First-principles data

We ran SevenNet-0 (machine-learned potential) on La5LuAs6 (space group C2/m) and found that its unit cell volume is 679.9 Å³, its number of formula units Z is 2 and its volume per atom is 28.33 Å³. When CdHgSe2 (space group Cm) is calculated with GGA-PBEsol, the unit cell volume is 456.0 Å³ and the number of formula units Z is 4. When YRu2Ga2C (space group P4/mmm) is calculated with optPBE-vdW, the unit cell volume is 93.72 Å³ and the number of formula units Z is 1. We ran HSE06 hybrid DFT on Ba5Sb2OTe (space group P4/mmm) and found that its unit cell volume (Z = 1) is 346.4 Å³ and its volume per atom is 38.48 Å³. When Fr5AgBi2 (space group R-3m) is calculated with r2SCAN+rVV10, the unit cell volume (hexagonal axes) is 1175 Å³ and the number of atoms in the cell is 24. We ran r2SCAN+D4 on copper and found that its unit cell volume is 45.12 Å³, its number of atoms in the cell is 4 and its volume per atom is 11.28 Å³. When Y2O2BrI (space group P4mm) is calculated with DFT-LDA, the unit cell volume is 124.0 Å³ and the number of atoms in the cell is 6. When Ba2BiFeS5 (space group Pnma) is calculated with RPBE, the unit cell volume (36 atoms) is 1047 Å³ and the volume per atom is 29.07 Å³. We ran GGA-PBEsol on rock-salt VN (space group Fm-3m) and found that its unit cell volume (Z = 4) is 68.30 Å³ and its volume per atom is 8.538 Å³. We ran r2SCAN meta-GGA on LuAg5 (space group C2/m) and found that its unit cell volume is 223.6 Å³ and its number of formula units Z is 2. We ran DFT-LDA on Lu2Si2O7 (space group C2/m) and found that its unit cell volume is 269.8 Å³, its number of atoms in the cell is 22 and its volume per atom is 12.26 Å³. We ran optPBE-vdW on Ga3In2P4Sb (space group Cm) and found that its unit cell volume is 498.0 Å³ and its number of formula units Z is 2. We ran GGA-PBEsol on LiInW2O6 (space group Fm-3m) and found that its unit cell volume is 479.3 Å³ and its number of formula units Z is 4. We ran r2SCAN meta-GGA on NiPd2Zn (space group I4/mmm) and found that its unit cell volume (Z = 2) is 107.4 Å³. When Ba4Hg (space group I4/m) is calculated with r2SCAN+SOC, the unit cell volume is 521.8 Å³ and the number of atoms in the cell is 10. When MgPd2O3 (space group C2/m) is calculated with PET-OMat-S (machine-learned potential), the unit cell volume (24 atoms) is 274.3 Å³. We ran RPBE on barium hexaboride (space group Pm-3m) and found that its unit cell volume is 79.45 Å³ and its number of atoms in the cell is 7. We ran SevenNet-0 (machine-learned potential) on zinc metasilicate (space group Ibam) (remark: doubtful) and found that its unit cell volume is 577.8 Å³, its number of atoms in the cell is 40 and its volume per atom is 14.44 Å³. We ran r2SCAN meta-GGA on CaRuGe4 (space group I4/mcm) and found that its unit cell volume (24 atoms) is 478.3 Å³ and its volume per atom is 19.93 Å³. We ran r2SCAN meta-GGA on indium monoselenide (space group I4/mmm) and found that its unit cell volume (Z = 4) is 200.3 Å³ and its volume per atom is 25.04 Å³. We ran r2SCAN meta-GGA on LiRaF3 (space group P63/mmc) and found that its unit cell volume (Z = 6) is 406.2 Å³ and its volume per atom is 13.54 Å³. We ran r2SCAN meta-GGA on NaLaTe2O8 (space group I-4) and found that its unit cell volume (Z = 2) is 337.4 Å³. We ran SCAN+rVV10 on TaAlRu (space group Pmma) and found that its unit cell volume is 364.4 Å³ and its number of formula units Z is 8. We ran MEAM (force field) on Fe3Co2Ni (space group P4/mmm) and found that its unit cell volume is 69.66 Å³ and its number of formula units Z is 1. We ran r2SCAN+rVV10 on Tl2Cd5Se8 (space group I-4m2) and found that its unit cell volume (Z = 2) is 868.2 Å³. We ran r2SCAN+U on SrNiCmO4 (space group I4mm) and found that its unit cell volume is 176.0 Å³, its number of atoms in the cell is 14 and its volume per atom is 12.57 Å³. We ran PET-OMat-S (machine-learned potential) on ScNbSn2 (space group Pmn21) and found that its unit cell volume (8 atoms) is 177.8 Å³ and its volume per atom is 22.22 Å³. We ran GGA-PBE on BaZnS2 (space group Pnma) and found that its unit cell volume is 405.0 Å³, its number of formula units Z is 4 and its volume per atom is 25.31 Å³. We ran PBE+U on Sr3Ti4V2O15 (space group P1) and found that its unit cell volume (24 atoms) is 300.7 Å³. When BaCuSbSe3 (space group Cc) is calculated with HSE06 hybrid DFT, the unit cell volume (24 atoms) is 639.4 Å³. When manganese trifluoride (space group C2/c) is calculated with r2SCAN+U+rVV10, the unit cell volume is 192.2 Å³, the number of formula units Z is 4 and the volume per atom is 12.01 Å³. When cubic cadmium(II) fluoride is calculated with MS2, the unit cell volume is 155.5 Å³ and the number of formula units Z is 4.